| formula | space group | case | theory | remark | result |
|---|---|---|---|---|---|
| Cd5SSeTe3 | Cm | +3% biaxial strain in the (001) plane | PET-OMat-S (machine-learned potential) | - | E_strained − E_unstrained 7.308 meV per atom; mean in-plane stress σ_∥ (positive = tensile) 1.199 GPa |
| ScAlN2 | Pmc21 | -0.75% uniaxial strain along [010] | PBEsol | - | E_strained − E_unstrained 0.176 meV per atom |
| 1T-HfSe2 | P-3m1 | -2.4% strain applied along the [11-20] axis | rev-vdW-DF2 | - | E_strained − E_unstrained 5.783 meV per atom; uniaxial tensile stress (negative in compression) -2.892 GPa |
| B8 BaO | - | under biaxial strain of -2% in the (10-10) plane | AM05 | - | E_strained − E_unstrained 7.149 meV per atom; mean in-plane stress σ_∥ (positive = tensile) -2.882 GPa |
| LuAlB2O6 | R-3 | under biaxial strain of +2.4% in the (0001) plane | MACE-MPA-0 (machine-learned potential) | - | E_strained − E_unstrained 14.53 meV per atom; mean in-plane stress σ_∥ (positive = tensile) 9.838 GPa |
| YScN2 | Pmmn | under biaxial strain of +0.75% in the (001) plane | PET-OMat-S+D3(BJ) (machine-learned potential) | - | E_strained − E_unstrained 1.784 meV per atom; mean in-plane stress σ_∥ (positive = tensile) 2.935 GPa |
| zinc-blende ZnSe | F-43m | -1.5% strain applied along the [001] axis | SOGGA | - | E_strained − E_unstrained 0.797 meV per atom; uniaxial tensile stress (negative in compression) -0.706 GPa |
| Ba2SrAs2 | P-3m1 | under biaxial strain of -0.75% in the (0001) plane | PBEsol | - | E_strained − E_unstrained 0.774 meV per atom; mean in-plane stress σ_∥ (positive = tensile) -0.467 GPa |
| CdSiN2 | I-42d | under biaxial strain of +2.4% in the (001) plane | SOGGA | - | E_strained − E_unstrained 7.981 meV per atom; mean in-plane stress σ_∥ (positive = tensile) 4.496 GPa |
| SnSi3 | Imm2 | -0.8% strain applied along the [001] axis | mBEEF | - | E_strained − E_unstrained 0.652 meV per atom; uniaxial tensile stress (negative in compression) -1.104 GPa |
| Y2WMoGe2C | Cm | +3% axial strain along [001] at fixed cross-section | PBEsol | - | E_strained − E_unstrained 9.532 meV per atom; uniaxial tensile stress (negative in compression) 5.951 GPa |
| SrCdAsI | R-3m | under biaxial strain of -2% in the (0001) plane | rVV10 | - | E_strained − E_unstrained 5.692 meV per atom; mean in-plane stress σ_∥ (positive = tensile) -1.424 GPa |
| FeTi2Ga2 | P4/mbm | under biaxial strain of -3% in the (001) plane | r2SCAN | doubtful | E_strained − E_unstrained 18.31 meV per atom; mean in-plane stress σ_∥ (positive = tensile) -6.451 GPa |
| thortveitite-type Sc2Si2O7 | - | -0.5% strain applied along the [001] axis | rigid-ion Morse (force field) | - | E_strained − E_unstrained 0.167 meV per atom; uniaxial tensile stress (negative in compression) -0.940 GPa |
| rhombohedral BiAlO3 | R3c | under biaxial strain of +1.6% in the (11-20) plane | PBEsol | - | E_strained − E_unstrained 4.563 meV per atom; mean in-plane stress σ_∥ (positive = tensile) 4.034 GPa |
| V2Ru4ZnSi | P4/nmm | +3% biaxial strain in the (100) plane | MACE-MPA-0 (machine-learned potential) | - | E_strained − E_unstrained 27.17 meV per atom; mean in-plane stress σ_∥ (positive = tensile) 9.960 GPa |
| YBiO4 | I41/amd | -1.6% biaxial strain in the (001) plane | PBEsol | - | E_strained − E_unstrained 5.059 meV per atom; mean in-plane stress σ_∥ (positive = tensile) -3.091 GPa |
| α-Ga2O3 | R-3c | under biaxial strain of +3% in the (10-10) plane | PET-OMAD-S (machine-learned potential) | - | E_strained − E_unstrained 18.59 meV per atom; mean in-plane stress σ_∥ (positive = tensile) 9.834 GPa |
| TiMnRhGe | F-43m | under biaxial strain of -0.8% in the (001) plane | LAK | - | E_strained − E_unstrained 2.184 meV per atom; mean in-plane stress σ_∥ (positive = tensile) -3.093 GPa |
| δ-Pd2Al3 | - | under biaxial strain of -1% in the (11-20) plane | PET-OMat-S (machine-learned potential) | - | E_strained − E_unstrained 2.493 meV per atom; mean in-plane stress σ_∥ (positive = tensile) -2.470 GPa |
| chalcopyrite ZnSiAs2 | I-42d | -3.6% biaxial (110) strain at constant perpendicular cell length | PET-OMat-S+D3(BJ) (machine-learned potential) | - | E_strained − E_unstrained 33.78 meV per atom; mean in-plane stress σ_∥ (positive = tensile) -7.539 GPa |
| GaAl6P4As3 | R3m | under biaxial strain of +2% in the (11-20) plane | GFN1-xTB (tight binding) | - | E_strained − E_unstrained 7.058 meV per atom; mean in-plane stress σ_∥ (positive = tensile) 2.550 GPa |
| Ba3NiO4 | R-3c | under biaxial strain of +0.5% in the (0001) plane | rigid-ion Morse (force field) | - | E_strained − E_unstrained 0.376 meV per atom; mean in-plane stress σ_∥ (positive = tensile) 0.635 GPa |
| TaMo2B2 | P4/mbm | under biaxial strain of +1.6% in the (001) plane | r²SCAN+SOC | doubtful | E_strained − E_unstrained 11.39 meV per atom |